First-principles data

Task: estimate the DFT (r2SCAN) result for hexagonal Mg3In in P63/mmc, #194.
Answer: 1D u_rms(Mg) at 298 K 0.124 angstrom and 1D u_rms(In) at 298 K 0.115 angstrom

Q: What does r2SCAN+U give for Bi2FeTiO6 in P21/c?
A: The distance to the convex hull is 49 meV atom⁻¹, the theoretical density is 8.31 g cm⁻³ and the formation energy E_f calculated with spin–orbit coupling (SOC) is -1.861 eV/atom.

Q: What does LAK give for tetragonal Mg3Ag2P2S in P4/mmm, #123?
A: The DOS near EF (about ±0.2 eV) is 0.328 states/eV per atom.

Q: What does DFT (r2SCAN) give for HgZnS2 in Pmn21?
A: The conduction-band Fröhlich electron–phonon coupling constant is 0.547, the conduction-band polaron binding energy is 15 meV, the effective mass of the electron polaron is 0.13 m0, the αh is 1.27 and the stabilisation energy of the hole polaron is 36 meV.

Q: What does DFT (r2SCAN) give for orthorhombic NiIr2 in Immm, #71?
A: The r.m.s. band velocity at the Fermi level is 0.45 ×10⁶ m/s, the ħω_ln is 18 meV, the coupling-weighted RMS phonon energy is 20 meV, the Eliashberg function moment 2∫ω α²F(ω) dω is 140 meV², the λ-weighted median phonon energy is 19 meV and the highest phonon energy ħω_max is 30 meV.

Q: What does r2SCAN+U give for FeAlO(PO4) in P21/c?
A: The ΔHf is -2.62 eV/atom.

Task: estimate the DFT (r2SCAN) result for monoclinic YSc in Cm, #8.
Answer: DOS at the Fermi level 0.80 per eV per atom

Task: estimate the r2SCAN+SOC result for orthorhombic CsK2AgCl4 in Cmcm, #63.
Answer: spin-orbit-induced spin splitting in the valence band 0.00 meV, k-linear spin-splitting coefficient of the valence band 0.00 eV Å, spin-orbit-induced spin splitting in the conduction band 0.00 meV and spin-splitting strength α in the conduction band 0.00 eV Å

Task: estimate the DFT (r2SCAN) result for Sc4MnPd2Zn in R-3m.
Answer: ΔHf -0.46 eV/atom

Q: What does rVV10 give for XeBr4 in I4/m (at 4 GPa)?
A: The calculated bandgap is 0.00 eV.

Task: estimate the SevenNet-0 (machine-learned potential) result for a neutral germanium-on-arsenic antisite defect in trigonal Hf6GeAs2 in P31m, #157 (27-atom cell, μi = μi(pure element)).
Answer: ΔEf 0.41 eV

Q: What does DFT (r2SCAN) give for rhombohedral Mg2Cu9In in R-3m, #166?
A: The magnitude of e²qQ/h at the In site is 177 MHz and the highest-frequency In NQR line is 29.5 MHz.

Q: What does DFT (r2SCAN) give for the XPS In 3d signal of monoclinic In7GaO12 in C2/c, #15 (reference: indium, in space group 139)?
A: The core-electron binding energy (CEBE) measured from the VB top is 442.45 eV, the chemical shift of the core level is -1.45 eV, the initial-state term of the binding energy shift ΔEB is -3.14 eV and the final-state contribution to the core-level shift is 1.69 eV.

Task: estimate the PBEsol+SOC result for tetragonal Pt5ZnP in P4/mmm, #123.
Answer: unscreened plasma frequency 3.7 eV, r.m.s. band velocity at the Fermi level 0.40 ×10⁶ m/s, total DOS at the Fermi level (both spins) 0.48 per eV per atom, electron–phonon mass-enhancement parameter λ 0.32, electron-phonon coupling parameter for transport 0.33 and energy below which phonons contribute 50% of the transport coupling constant λtr 11 meV

Q: What does DFT (r2SCAN) give for tetragonal Y2ScMg in P4/mmm, #123?
A: The G is 23.7 GPa, the modulus of elasticity is 60.2 GPa, the Poisson's ratio σ is 0.27, the theoretical density is 3.59 g cm⁻³, the bulk modulus under hydrostatic loading is 43.0 GPa and the universal anisotropy index (5G_V/GR + KV/KR − 6) is 4.0.

Q: What does r2SCAN+rVV10 shifted to the HSE06 gap give for orthorhombic SrIn2Se4 in Fddd, #70?
A: The long-wavelength refractive index is 2.50, the high-frequency dielectric constant is 6.24, the refractive index at a wavelength of 589 nm is 2.71, the optical birefringence (λ → ∞) is 0.227, the birefringence value (Δn) at λ = 589 nm is 0.309 and the absorption threshold for vertical transitions at α = 1 μm⁻¹ is 2.60 eV.

Q: What does DFT (r2SCAN) give for BaCaZnSn in F-43m?
A: The conduction-band effective mass is 0.17 m0.

Q: What does r2SCAN+U give for monoclinic ZnCrP2O7 in P21/c, #14?
A: The mean net atomic charge of Zn from Bader analysis is 1.45 e, the mean net atomic charge of Cr from Bader analysis is 1.57 e, the mean net atomic charge of P from Bader analysis is 3.89 e and the mean net atomic charge of O from Bader analysis is -1.54 e.

Task: estimate the r2SCAN+rVV10 result for RbFeSeS in C2/m.
Answer: calculated bandgap 1.21 eV

Task: estimate the r2SCAN+rVV10 result for MoO3 (100) [Pnma] on a BP (110) [F-43m] substrate.
Answer: work of separation per unit area 1.01 J/m2, shortest nearest-neighbour distance across the interface 1.38 angstrom and dipole-induced potential shift at the interface 1.06 eV

Q: What does hybrid DFT (HSE06) give for the (110) surface of PbTeO3 in P41 (ending in half a plane of Pb2Te2 over 2 O, from the bulk band edges)?
A: The CBM depth below vacuum is 2.57 eV.

Task: estimate the r2SCAN+rVV10 result for Y6TiBi2 in P-62m.
Answer: absolute value of the spin moment μS at the Ti site (SOC included) 1.43 μB and total spin moment (SOC included) 0.37 μB per formula unit

Task: estimate the DFT (r2SCAN) result for tetragonal Mg2ZrCo in P4mm, #99.
Answer: bulk elastic modulus 63 GPa

Task: estimate the AM05 result for Be4B in P4/nmm.
Answer: ΔHf 0.01 eV/atom
Measurements on Be4B (P4/nmm) find a formation enthalpy of -18.8 kcal/mol (298 K).